We ran r2SCAN on orthorhombic TiMo3B4 (titanium molybdenum boride) [Amm2] and found that its ρ_calc is 7.67 g/cm3, its signed distance to the hull of all other phases (positive above) is 5 meV atom⁻¹, its cohesive energy (E_coh) is 6.48 eV atom⁻¹ and its D(EF) is 0.45 per eV per atom.

When hexagonal TiCrIr2B2 (titanium chromium iridium boride) [P-62m] is calculated with r2SCAN, the ρ_calc is 12.41 g/cm3, the signed distance to the hull of all other phases (positive above) is 43 meV atom⁻¹, the cohesive energy (E_coh) is 6.46 eV atom⁻¹ and the D(EF) is 0.30 per eV per atom.